SnCr3Na3Se8 (#166)
functional: r²SCAN
effective valence band density of states (300 K): 9.8e+19 per cm³
energy separation to the next valence band of the same spin: 0.00 eV
energy spacing ΔE between the α- and β-spin valence-band tops: 0.10 eV